compound  symmetry  method  remark  result
tetragonal Ba$_4$SbBiO  I4mm  r²SCAN  -  unit-cell volume 523.4 Å³; number of formula units Z 2; volume per atom 37.39 Å³
orthorhombic AlInBaSi  Pmn2$_1$  r²SCAN  -  unit-cell volume (64 atoms) 1757 Å³
monoclinic In$_2$Na$_2$SiS$_6$  Cc  HSEsol  -  unit-cell volume (44 atoms) 1087 Å³
monoclinic Cd$_2$TeO$_5$  P2$_1$/c  r²SCAN  -  unit-cell volume (Z = 4) 410.6 Å³; volume per atom 12.83 Å³
monoclinic CoCaRbCl$_5$  C2/c  r2SCAN+U+rVV10  -  unit-cell volume 934.1 Å³; number of atoms in the cell 32
monoclinic AlB$_5$N$_4$P$_2$  Cm  PET-OMAD-S (machine-learned potential)  -  unit-cell volume 267.0 Å³; number of formula units Z 2
orthorhombic Cu$_6$Co$_3$TiZr$_2$  Cmmm  EAM (force field)  doubtful: it relaxed to a cell whose proportions differ from the given one's by over 8%  unit-cell volume 638.0 Å³; number of formula units Z 4
orthorhombic MoFe$_6$Mg$_4$O$_{16}$  Fmm2  PBE+U  -  unit-cell volume 1604 Å³; number of atoms in the cell 108; volume per atom 14.85 Å³